Bi2Ba3Te2S4 [R-3m]; r²SCAN+rVV10; field gradient Vzz (Bi): -2.00 ×10²¹ V/m²; field gradient's asymmetry (Bi): 0.00; quadrupole coupling size (Bi): 20.4 MHz; highest NQR line (Bi): 3.39 MHz; field gradient Vzz (Te): -7.45 ×10²¹ V/m²; field gradient's asymmetry (Te): 0.00
ZrNb5C4 [C2/m]; r²SCAN with the coupling to phonons; Sommerfeld coefficient γ in r2SCAN, with any correction for spin-orbit coupling: 13.55 mJ/(mol K²)
ScPt2Sn [I4/mmm]; AM05; density of states within about 0.2 eV of the Fermi level: 0.502 states/eV per atom; mean Fermi velocity: 6.076 10⁵ m/s
Al4CuCoTi4 [Amm2]; LDA; density of states within about 0.4 eV of the Fermi level: 0.773 states/eV per atom
MnGaF5·2H2O [Imma]; HSE06; sizes of the largest moments within atomic spheres (Mn): 4.30 μB
Y2RhSi3 [P63/mmc]; r2SCAN; resistivity at 300 K (a): 34 μΩ cm; resistivity at 300 K (c): 39 μΩ cm
Ge3Si6C [Cm]; r2SCAN; formation energy: 0.2 eV/atom
C16H17N5O2 [Cc]; r²SCAN+rVV10 shifted to the HSE06 gap; onset of direct absorption at 1 per μm: 3.71 eV; theoretical onset above band gap: 0.04 eV; onset of direct absorption at 10 per μm: 3.73 eV; direct absorption at 589 nm: 0.00 per μm; efficiency of an ideal solar cell 0.5 μm thick by direct absorption: 0.5 %